Computed values

* trigonal O9SZr3 [P-3, no. 147]: r2SCAN+rVV10 conventional cell volume 351.8 Å³, number of formula units Z 2, volume per atom 13.53 Å³
* rhombohedral tin magnesium telluride (SnMgTe2) [R-3m, no. 166]: GGA-PBE volume of the unit cell (hexagonal axes, 12 atoms) 365.1 Å³
* monoclinic AsOTa [C2/m, no. 12]: MACE-MPA-0 (machine-learned potential) cell volume 490.9 Å³, number of atoms in the cell 24
* FeSi2B12 [Pnma]: r2SCAN meta-GGA cell volume V (Z = 4) 553.8 Å³, volume per atom 9.230 Å³
* tetragonal rubidium potassium cadmium hydride (Rb2KCdH5) [I4/mcm, no. 140]: r2SCAN meta-GGA volume of the conventional unit cell (Z = 4) 746.6 Å³
* cubic vanadium iron silicide (V6FeSi) [Pm-3, no. 200]: r2SCAN meta-GGA volume of the conventional unit cell (8 atoms) 100.8 Å³
* monoclinic C6MoSi2Ti3 [C2, no. 5]: GGA-PBEsol cell volume V (Z = 2) 287.5 Å³
* tetragonal CdGaGeInN4 [I-4, no. 82]: MACE-MPA-0 (machine-learned potential) conventional cell volume (Z = 2) 217.9 Å³, volume per atom 13.62 Å³
* tetragonal potassium zinc cadmium hydride (K6ZnCdH10) [I-42m, no. 121]: r2SCAN+D3(BJ) conventional cell volume 626.1 Å³, number of formula units Z 2
* tetragonal intermetallic TaIrNiAl [P4mm, no. 99]: r2SCAN meta-GGA unit-cell volume (4 atoms) 55.23 Å³
* tetragonal silicon(IV) oxide [I4_1/amd, no. 141]: GGA-PBEsol volume of the unit cell (12 atoms) 103.8 Å³
* orthorhombic rubidium tetrahydridoborate [Pnma, no. 62]: r2SCAN meta-GGA unit cell volume 331.4 Å³, number of formula units Z 4
* orthorhombic B6Ca10Ge16O51 [Pba2, no. 32]: r2SCAN0 unit cell volume 1851 Å³, number of atoms in the cell 166, volume per atom 11.15 Å³
* Sc2PbSnO6 [R-3]: DFT-LDA unit cell volume (hexagonal axes) 407.0 Å³, number of formula units Z 3, volume per atom 13.57 Å³
* Zn2PN3 [Cmc21]: r2SCAN meta-GGA unit-cell volume 250.6 Å³, number of atoms in the cell 24, volume per atom 10.44 Å³
* monoclinic barium yttrium titanium oxide (BaY2TiO6) [C2/m, no. 12]: r2SCAN meta-GGA unit-cell volume 624.0 Å³, number of atoms in the cell 40